First-principles data

- Mg3CdO4 (Cmmm, #65): r2SCAN vibrational entropy at 50 K 4.0 J/(mol K), vibrational entropy at 100 K 24.8 J/(mol K), vibrational entropy at 200 K 86.4 J/(mol K), vibrational entropy at 298 K 143.2 J/(mol K), vibrational entropy at 600 K 266.4 J/(mol K), vibrational entropy at 1000 K 364.0 J/(mol K)
- KCaBr3 (Pnma, #62): r2SCAN+rVV10 vibrational entropy at 50 K 46.0 J/(mol K), vibrational entropy at 100 K 104.0 J/(mol K), vibrational entropy at 200 K 180.5 J/(mol K), vibrational entropy at 298 K 228.0 J/(mol K), vibrational entropy at 600 K 314.0 J/(mol K), vibrational entropy at 1000 K 377.0 J/(mol K)